Calculated properties

## Pd7Cu4Zn (P-3m1)
r²SCAN results
reflectance at 450 nm: 54 %
reflectance at 550 nm: 61 %
reflectance at 633 nm: 64 %
reflectance at 650 nm: 64 %

## Ca3Rh2As3 (Cmcm)
r²SCAN results
reflectance at 450 nm: 31 %
reflectance at 550 nm: 43 %
reflectance at 633 nm: 47 %
reflectance at 650 nm: 47 %

## Sr2LaYS4 (P2/m)
r2SCAN+rVV10 results
reflectance at 450 nm: 6 %
reflectance at 550 nm: 9 %
reflectance at 633 nm: 17 %
reflectance at 650 nm: 22 %

## Mg2Ag3Ge (P63/mmc)
r²SCAN results
reflectance at 450 nm: 68 %
reflectance at 550 nm: 66 %
reflectance at 633 nm: 69 %
reflectance at 650 nm: 69 %